Simulation summary

When CsRb2MnO4 (I-42m) is calculated with SCAN (remark: other calculations of this phase find no net moment), the total spin moment is 2.0 μB/formula unit.